Within DFT-r2SCAN, tetragonal V5Cr4Rh [No. 123] is found to have a net magnetization of 0.12 Bohr magnetons per atom. tetragonal HgCdTe2 [No. 115] was studied in HSE06 + spin-orbit coupling, where its thermopower S (undoped, a direction, 300 K) equals -590 μV K⁻¹, its thermopower S (undoped, a direction, 600 K) equals -286 μV K⁻¹, its thermopower S (undoped, a direction, 900 K) equals -188 μV K⁻¹, its undoped c-axis Seebeck coefficient at 300 K equals -586 μV K⁻¹, its undoped c-axis Seebeck coefficient at 600 K equals -284 μV K⁻¹ and its undoped c-axis Seebeck coefficient at 900 K equals -186 μV K⁻¹. orthorhombic CoRuNi2 [No. 25] (chemically ordered, P4mm) was studied in DFT-PBEsol, where its V/N equals 11.1 Å³ per atom. rhombohedral TiGeO3 [No. 148] was studied in DFT-r2SCAN, where its theoretical density equals 3.85 g/cm³, its E_hull (compound itself excluded from the hull) equals 94 meV/atom and its cohesive energy per atom equals 5.86 eV atom⁻¹. Within DFT-r2SCAN, tetragonal ZrZnGe [No. 139] (remark: metallic, and in good metals electrons carry most of the heat) is found to have a B/G ratio of 1.90, a longitudinal wave velocity of 5.24 km s⁻¹, a S-wave velocity VS of 2.92 km s⁻¹, a Debye sound velocity vD of 3.25 km s⁻¹, a Debye temperature TD of 374 K and a minimum lattice thermal conductivity of 0.92 W m-1 K-1. Within r²SCAN+U and HSE06, rhombohedral GaAl2VO6 [No. 146] is found to have a highest electromechanical coupling k² in the thickness-shear mode of 5.3 %, a largest effective transverse piezoelectric coefficient of a clamped film of 0.97 C m⁻² and a maximum piezoelectric energy-harvesting figure of merit (FOM) of 8.0 GPa. monoclinic Y2In3PaTe6 [No. 12] was studied in r²SCAN+rVV10, where its E_f equals -0.96 eV atom⁻¹. Within r²SCAN + spin-orbit coupling, tetragonal FePd4CuGa2 [No. 123] is found to have an orbital moment per Pd atom (M ∥ c) of 0.006 Bohr magnetons and an orbital contribution to the Pd magnetic moment with spins oriented along the a axis of 0.009 Bohr magnetons. Within r²SCAN+rVV10, ScTe2 [Immm] is found to have a phonon mean free path at 50% cumulative lattice thermal conductivity at 300 K (BTE, r2SCAN) of 21.1 nm and a proportion of heat-carrying phonon scattering due to four-phonon interactions in an r2SCAN BTE calculation at 300 K of 5.5 %. Within DFT-r2SCAN, hexagonal KPt3In [No. 194] is found to have an E_f of -0.19 eV atom⁻¹. Within DFT-PBEsol, orthorhombic BaAlGaSe4 [No. 40] (+3% strain along the [001] axis, no transverse cell relaxation) is found to have a strain energy Es of 6.001 meV/atom and an applied uniaxial stress (σ > 0 for tension) of 2.260 GPa. Within DFT-HSE06, orthorhombic NaLi2Al3Sb2Te2Br2 [No. 26] is found to have a theoretical bandgap of 2.00 eV.